Simulation summary

HISS run on OsIn3 [P4_2/mnm] finished: unit cell volume = 356.3 Å³, number of atoms in the cell = 16
DFT (r2SCAN) run on FeMo3S4 [P-1] finished: unit cell volume = 271.5 Å³, number of atoms in the cell = 16
hybrid DFT (HSE06) run on Sn3Pb5O8 [Cm] finished: unit cell volume (32 atoms) = 639.4 Å³, volume per atom = 19.98 Å³
DFT (r2SCAN) run on Na5Ta12N20 [C2/m] finished: unit cell volume = 880.6 Å³, number of formula units Z = 2
DFT (r2SCAN) run on NaCoSnO4 [P3] finished: unit cell volume (21 atoms) = 221.3 Å³, volume per atom = 10.54 Å³
PBE+D4 run on rutile ZnF2 [P42/mnm] finished: unit cell volume (Z = 2) = 72.40 Å³
DFT (PBE) run on TiFePt3Ni3 [P-4m2] finished: unit cell volume (Z = 1) = 107.0 Å³
DFT (PBE) run on Sc2TiAlO6 [P4/mmm] finished: unit cell volume (Z = 1) = 106.0 Å³
PET-MAD-S 1.6 (machine-learned potential) run on BiSbO4 [Cmmm] finished: unit cell volume = 171.9 Å³, number of atoms in the cell = 12
hybrid DFT (HSE06) run on ScGeO2N [C2/m] finished: unit cell volume = 232.4 Å³, number of formula units Z = 4
DFT-LDA run on Cs2RbRhCl6 [Fm-3m] finished: unit cell volume (40 atoms) = 1147 Å³
r2SCAN+rVV10 run on NaBi3S5 [P-1] finished: unit cell volume = 468.5 Å³, number of formula units Z = 2
r2SCAN+rVV10 run on AuInSe2 [P4_2/m] finished: unit cell volume = 241.4 Å³, number of atoms in the cell = 8
HISS run on HgAt2 [I-42d] finished: unit cell volume (12 atoms) = 547.7 Å³
DFT (PBE) run on NbAs [I4_1md] finished: unit cell volume = 141.5 Å³, number of atoms in the cell = 8
DFT (r2SCAN) run on InGaAl2Sb4 [P-4m2] finished: unit cell volume = 245.2 Å³, number of atoms in the cell = 8, volume per atom = 30.65 Å³